First-principles data

hybrid DFT (HSE06) predicts that V2MoO6 (P-31m) (remark: another spin order may be lower) has a magnetic moment per formula unit of 4.00 μB.
DFT (LDA) predicts that Cu2Co2PtMn (P4/mmm) (remark: another spin order may be lower) has a magnetic moment per formula unit of 6.75 μB.
DFT (r2SCAN) predicts that YPdGa (Pnma) has a total magnetic moment of 0.00 μB per formula unit.
DFT (r2SCAN) predicts that LiCaPaF8 (I-4) has a total spin moment of 0.00 μB/formula unit.
DFT (r2SCAN) gives LuCuS2 (P2/m) a total magnetic moment per formula unit of 0.00 μB.
DFT (PBE) predicts that ThAu2Bi (Fm-3m) has a total magnetic moment per formula unit of 0.00 μB.
DFT (r2SCAN) predicts that FeIn4Si5 (P63/mmc) has a total spin moment of 0.00 μB/formula unit.
r2SCAN+U predicts that Pb2MgMoO6 (Fm-3m) has a magnetic moment of 0.00 μB/formula unit.
vdW-DF gives PtFeCo (I4mm) a net magnetic moment of 4.86 μB/formula unit.
r2SCAN+D3(BJ) predicts that VTi2Se6 (R-3) (remark: another spin order may be lower) has a total spin moment of 1.21 μB/formula unit.
optB86b-vdW predicts that Cu3V2O8 (P-1) (remark: other calculations of this phase find no net moment) has a magnetic moment per formula unit of 2.86 μB.
DFT (r2SCAN) predicts that NiFeBO4 (Pnma) has a magnetic moment per formula unit of 0.00 μB.
DFT (LDA) predicts that MnSe2 (Pnma) has a total spin moment of 0.00 μB/formula unit.
DFT (r2SCAN) gives Pa2CrSi2 (C2/c) a net moment per formula unit of 0.00 μB.
r2SCAN+rVV10 predicts that NaBi2US6 (R3) has a net magnetic moment of 1.0 μB/formula unit.
r2SCAN+rVV10 predicts that CsPb2IBr4 (I4/mcm) has a magnetic moment per formula unit of 0.00 μB.
DFT (r2SCAN) predicts that LaTa2O5N (P21) has a magnetic moment of 0.00 μB/formula unit.
DFT (r2SCAN) gives CaB2CrO6 (R-3) (remark: another spin order may be lower) a magnetic moment of 2.0 μB/formula unit.
PBE+U gives Fe3SeO6 (P-1) a total magnetic moment per formula unit of 0.00 μB.
DFT (PBE) predicts that Co2NiPtGe2Si2 (P4mm) has a magnetic moment of 0.00 μB per formula unit.
DFT (r2SCAN) gives YAm4N5 (I4/m) a total spin moment per formula unit of 24.0 μB.
r2SCAN+rVV10 gives BS (Pnnm) a net moment of 0.00 μB/formula unit.
DFT (r2SCAN) predicts that cubic BaF2 (Fm-3m) has a magnetic moment per formula unit of 0.00 μB.
DFT (r2SCAN) gives Ra3GaN3 (P63/m) a magnetic moment per formula unit of 0.00 μB.